1. calcium tin germanide Ca2Sn5Ge (P4/mmm): r2SCAN magnetic moment per formula unit 0.00 μB
2. Ca2LaCu2GaO7 (P1): r2SCAN magnetic moment per formula unit 0.00 μB